Simulation summary

crystal & space group & method & a-axis length [angstrom] & length of lattice vector c [angstrom] & theoretical density [g/cm^3] & mean NN distance [angstrom] \\
\hline
KGeSb & R3m, rhombohedral & r²SCAN & 4.143 & 19.45 & 4.022 & 2.969 \\